Task: estimate the r²SCAN result for La5Ag4In (P4/mmm).
Answer: shear modulus 18.9 GPa, Young's modulus 50.7 GPa, Poisson ratio 0.34, density 7.25 g/cm³, hydrostatic bulk modulus 53.9 GPa and universal anisotropy index 0.67

Task: estimate the r2SCAN+U result for CaCuHg2F8 (P-1).
Answer: magnetic moment 0.08 μB per atom

Q: What does SevenNet-0 (machine-learned potential) give for V8Al (Immm)?
A: The elastic constant C44 is 4.28 GPa and the Poisson's ratio (Hill average) is 0.449.

Q: What does r2SCAN+rVV10 give for Ba2ErCl7 (P21/c)?
A: The electron density of states mass is 6.5 m_e, the effective density of conduction states at 300 K is 4.2e+20 per cm³, the distance to the next conduction band is 0.00 eV, the hole mass is 16 m_e, the hole density of states mass is 11 m_e and the effective density of valence states at 300 K is 9.8e+20 per cm³.

Q: What does r2SCAN+rVV10 with HSE06 band edges give for hexagonal InGaO3 (10-10) on rhombohedral zirconium dichloride (0001)?
A: The valence offset (film less substrate) is -2.50 eV and the conduction offset (film less substrate) is -0.58 eV.

Q: What does r²SCAN give for In2SnSiP4 (Fmm2) (600 K)?
A: The frequency below which heat is carried in 100 nm grains (50%) is 48 cm-1 and the frequency below which heat is carried in 100 nm grains (90%) is 96 cm-1.

Task: estimate the r²SCAN result for Ce2Co15Al2 (R-3m).
Answer: mean Bader basin volume (Ce) 18.2 Å³, mean Bader basin volume (Co) 13.1 Å³ and mean Bader basin volume (Al) 7.3 Å³

Task: estimate the r2SCAN+rVV10 result for Na2ZrSnSe4 (P2/m).
Answer: mean Bader basin volume (Na) 9.6 Å³, mean Bader basin volume (Zr) 14.1 Å³, mean Bader basin volume (Sn) 21.6 Å³ and mean Bader basin volume (Se) 35.2 Å³